Computed values

We ran r²SCAN+rVV10 on AlInKTe4Tl (P4/nbm, #125) and found that its crystal density is 5.74 g/cm³, its energy relative to competing phases is 1 meV/atom and its E_coh per atom is 3.17 eV atom⁻¹. We ran r2SCAN meta-GGA on AlCu2Pt2Ti2Zn (P-4m2, #115) and found that its absorptive part ε2 of the interband dielectric function averaged from 800 to 2500 nm is 23. We ran r²SCAN+rVV10 on a random alloy of Pb0.244Mg0.756Se (Fm-3m) and found that its mean atomic volume is 22.6 Å^3/atom. We ran WC on a (001)-oriented BaO3Sn2 surface (Imma, #74) (15.4 Å thick film) (remark: doubtful: it includes the strain energy of another functional's geometry) and found that its E_surf is 0.34 J m⁻².